Calculated properties

CsHg$_{2}$Br$_{5}$ (P2$_{1}$/m) by DFT-PBE => total spin moment per formula unit 0.00 μB
Cr2GeC MAX phase (P63/mmc) by DFT-r2SCAN => total spin moment 0.00 μB/formula unit